Simulation summary

Q: What does r2SCAN+rVV10 give for Pt2Bi3Te in P2_1?
A: The worst-axis resistivity scaling figure of merit ρ_0 × λ is 26.1 ×10⁻¹⁶ Ω m².

Q: What does r2SCAN+rVV10 give for CaSnS2F in P4/nmm (at 300 K) (remark: metallic, and in good metals electrons carry most of the heat; the lattice part leaves out scattering by electrons, so may be too high)?
A: The lattice thermal conductivity is 4.3 W/(m·K), the lattice thermal conductivity κ_l in the absence of isotopic disorder is 4.4 W/(m·K), the κ_ph with boundary scattering for 100 nm grains is 3.5 W/(m·K), the lattice component of thermal diffusivity is 2.3 mm²/s, the constant-volume volumetric heat capacity ρc_v is 1.91 MJ/(m³ K) and the anharmonic phonon linewidth as a percentage of phonon frequency (weighted by heat capacity) is 2.4.

Task: estimate the r2SCAN+rVV10 result for a-C0.56H0.44 (2.476 g/cm3) (remark: a learned potential made the glass; the glass is under strong stress; this method failed its lab check; its conductivities tend to be low).
Answer: Allen–Feldman κ at 100 K 0.395 W/(m·K), Allen–Feldman κ at 150 K 0.710 W/(m·K), Allen–Feldman κ at 200 K 1.01 W/(m·K), Allen–Feldman κ at 250 K 1.28 W/(m·K), Allen–Feldman κ at 400 K 1.89 W/(m·K) and Allen–Feldman κ at 500 K 2.15 W/(m·K)

Task: estimate the r2SCAN + SOC result for p-type transport in La2Ni5C3 in P4/mbm (remark: The undoped crystal's own electrons and holes change the coefficient by 10 μV/K or more up to 10²¹ per cm³ at 300 K, up to 10²¹ at 600 K and up to 10²¹ at 900 K, and the second set's often at heavier doping and lower temperature too. Those values hang on the overlap, and on giving electrons and holes the same relaxation time. r2SCAN can close a real gap).
Answer: thermopower S with 1e+18 carriers/cm³ at 600 K 39 uV/K, thermopower S with 1e+19 carriers/cm³ at 600 K 40 uV/K, thermopower S with 1e+20 carriers/cm³ at 600 K 45 uV/K and thermopower S with 1e+21 carriers/cm³ at 600 K 79 uV/K

Task: estimate the r2SCAN meta-GGA result for Mn6Co5Ir in Immm.
Answer: orbital-resolved DOS at E_F for Mn 3d (eV⁻¹ per Mn atom) 0.59, orbital-resolved DOS at E_F for Co 3d (eV⁻¹ per Co atom) 0.64 and orbital-resolved DOS at E_F for Ir 5d (eV⁻¹ per Ir atom) 0.68

Q: What does r2SCAN+rVV10 give for the Sr6Bi2AsP (10-1) surface in P2_1/c (terminated by 2 Sr, with Sr beneath, from the bulk band edges)?
A: The surface ionization potential is 3.16 eV.

Task: estimate the r2SCAN+U result for SrHo2CuO5 in Pnma.
Answer: average spin moment per Cu atom including induced moments 1 μ_B

Task: estimate the r2SCAN meta-GGA result for Hf4Zr3N8 in C2/m.
Answer: fraction of daylight transmitted by a 10-nm-thick film 80 %, bandwidth of hyperbolic dispersion 0.00 eV and mean interband ε″ (800–2500 nm) 3.5

Task: estimate the r2SCAN + SOC result for PtSnS in Pca2_1 (remark: The undoped crystal's own electrons and holes change the coefficient by 10 μV/K or more up to 10¹⁹ per cm³ at 900 K, and the second set's often at heavier doping and lower temperature too. Those values hang on the gap, and on giving electrons and holes the same relaxation time. r2SCAN usually makes a gap too narrow. HSE06 gives these bands a gap of 1.03 eV).
Answer: number density of carriers of each sign without doping at 600 K 4.9e+16 cm⁻³ and number density of carriers of each sign without doping at 900 K 1.4e+18 cm⁻³

Q: What does HLE17 give for Ni2ZrSnO6 in R3 (spins ferromagnetic)?
A: The magnetic moment per atom is 0.40 μB/atom.

Q: What does r2SCAN+U give for Ba2CaCr2O6 in I4/mmm?
A: The density-of-states mass of conduction electrons is 1.8 m_e, the 300 K effective density of conduction-band states N_C is 6.1e+19 cm⁻³, the energy separation to the next conduction band of the same spin is 2.36 eV, the m_h* is 3.9 m_e, the m_h* (DOS) is 5.4 m_e and the effective density of states at the valence band edge at 300 K is 3.1e+20 cm⁻³.

Q: What does r2SCAN+rVV10 give for Ca2RhBi2 in C2/m (remark: metallic, and in good metals electrons carry most of the heat)?
A: The B/G ratio is 2.29, the speed of sound (longitudinal) is 3.30 km s⁻¹, the transverse sound velocity is 1.73 km s⁻¹, the Debye velocity is 1.94 km s⁻¹, the Debye characteristic temperature is 193 K and the lower limit of lattice thermal conductivity is 0.42 W/(m·K).

Task: estimate the r2SCAN+U+rVV10 result for Co2PdBr6 in C2/c.
Answer: magnetic moment per atom 0.00 μB/atom

Task: estimate the r2SCAN+U shifted to the HSE06 gap result for Ni5(PO4)4 in P-1.
Answer: refractive index at 589 nm at 32° to the c axis 1.39, n (λ = 589 nm, E at 44° to b) 1.71 and refractive index for 589 nm light polarised at an angle of 43° to the a-axis 1.89

Q: What does r2SCAN meta-GGA give for Mg8RhBi2 in C2/m?
A: The Rh-site V_zz is -4.37 ×10²¹ V/m², the asymmetry parameter η of the Rh EFG tensor is 0.25, the Bi-site V_zz is 31.2 ×10²¹ V/m², the asymmetry parameter η of the Bi EFG tensor is 0.16, the absolute value of the nuclear quadrupole coupling constant of bismuth is 318 MHz and the maximum bismuth nuclear quadrupole resonance (NQR) frequency is 52.9 MHz.

Task: estimate the r2SCAN meta-GGA result for NaIrIn3 in Cmmm.
Answer: D(E_F) 0.37 per eV per atom

Task: estimate the HSE06 hybrid DFT result for C12H2F8N2S4 in P2_1/c.
Answer: calculated band gap 3.68 eV

Q: What does r2SCAN meta-GGA give for Heusler FeCo2Sn in Fm-3m (remark: without LO-TO splitting)?
A: The top zone-centre optical mode is 233 cm^-1.

Q: What does r2SCAN meta-GGA give for Sb-121 Mossbauer data on TlZn4Sb3O12 in R3?
A: The Sb isomer shift relative to InSb is 7.72 mm/s, the Sb quadrupole interaction eQV_zz is 2.20 mm/s, the Sb-site V_zz is -5.02 ×10²¹ V/m² and the asymmetry parameter η of the Sb EFG tensor is 0.76.

Q: What does a hydrogen-like model (on r2SCAN+rVV10's band mass) give for a native Cd interstitial in Hg2CdTe3 in Cc (remark: a hydrogen-like estimate)?
A: The donor CTL below the CB minimum is 0.00 eV and the depth ΔE of the deepest defect level from the closer of E_c and E_v is 0.01 eV.

Q: What does mBEEF give for 2H-SiC (-3% uniaxial strain along [0001])?
A: The calculated band gap is 2.84 eV.
When unstrained SiC (2H, P63mc) is measured, the band gap is 3.3 eV (indirect).

Task: estimate the r2SCAN meta-GGA result for HfCo4Zn in F-43m.
Answer: orbital-resolved DOS at E_F for Hf 5d (eV⁻¹ per Hf atom) 0.46, orbital-resolved DOS at E_F for Co 3d (eV⁻¹ per Co atom) 1.40 and orbital-resolved DOS at E_F for Zn 3d (eV⁻¹ per Zn atom) 0.013

Task: estimate the r2SCAN meta-GGA result for CaAs2 in Pnma.
Answer: shortest As–As bond length 2.51 Å and Ca–As nearest-neighbor distance 3.07 Å

Task: estimate the r2SCAN shifted to the HSE06 gap result for Sr5Cu2O8 in I4/mmm.
Answer: calculated absorption onset energy minus bandgap 0.79 eV, photon energy hν at the 10 per micron onset of direct absorption 3.18 eV, α at 589 nm (direct transitions only) 0.00 per μm and maximum theoretical PV efficiency for a 0.5-micrometer-thick absorber (direct absorption only) 6.1 %